First-principles data

Crystal & Symmetry & Case & measured & Functional & Remark & Result \\
\hline
YMg9Au3 & #12 & - & - & r2SCAN meta-GGA & - & shear modulus 29.1 GPa; Young's modulus 75.6 GPa; Poisson ratio 0.30; density 5.58 g/cm³; hydrostatic bulk modulus 62.2 GPa; universal anisotropy index 0.61 \\
Cs2LiNiBr6 & #164 & - & - & r2SCAN+U+rVV10 & - & states at the Fermi level per eV per atom of its element (Ni 3d) 0.24; states at the Fermi level per eV per atom of its element (Br 4p) 0.42 \\
InGaP2S8 & P222 & - & - & r2SCAN+rVV10 shifted to the HSE06 gap & - & refractive index at 589 nm (along a) 2.23; refractive index at 589 nm (along b) 2.25; refractive index at 589 nm (along c) 2.09 \\
KCaVO4 & #63 & - & - & r2SCAN meta-GGA & - & energy of formation -2.85 eV/atom \\
Sr2MgPt4Sn3 & P-4m2 & - & - & r2SCAN meta-GGA & - & wavelength (dip in reflectance) 610 nm; reflectance (dip in reflectance) 53 % \\
antiperovskite tetramanganese nitride & - & +0.5% uniaxial deformation along [001] & unstrained Mn4N (ε, Pm-3m): ordered moment = 3.53 μB (for Mn, 300 K, corner site Mn I (0,0,0), neutron diffraction) & GGA-PBEsol & doubtful & density of states within about 0.2 eV of the Fermi level 0.938 states/eV per atom; spin polarisation near the Fermi level 60.83 %; largest spin moment on one atom 3.067 μB; energy relative to the unstrained cell 0.113 meV/atom; uniaxial stress, positive in tension 1.327 GPa \\
cupric oxide & #87 & - & - & r2SCAN + SOC & - & orbital moments (spins along [0.01 0 1], Cu) 0.022 μB; orbital moments (spins along [−0.71 1 0.04], Cu) 0.045 μB \\
tetragonal Ga2AsP (001) [zincblende (100)]/normal spinel MgIn2S4 (100) interface & - & - & - & r2SCAN+rVV10 with HSE06 band edges & - & valence offset (film less substrate) 1.98 eV; conduction offset (film less substrate) 1.01 eV \\
Pd5SnP & #123 & - & - & r2SCAN meta-GGA & - & resistivity at 300 K (a) 22 μΩ cm; resistivity at 300 K (c) 18 μΩ cm \\
SrCaZn & #123 & - & - & r2SCAN meta-GGA & - & unscreened plasma energy of free electrons 4.01 eV; lowest plasmon 9.38 eV; plasmonic quality −ε1/ε2 at 633 nm 1.4; sunlight absorbed by an opaque piece 31 %; daylight through a 10 nm film 55 %; width of hyperbolic range 0.00 eV \\
BaCaCd2Sn2P4 & R3m & temperature: 600, bands: hse06, carriers: holes, doping: 19 & - & perturbation theory (r2SCAN) & - & electronic permittivity, as AMSET was given it 14.4 \\
MoNiP2 & #62 & - & - & r2SCAN meta-GGA & - & mean interband ε2 from 800 to 2500 nm 33 \\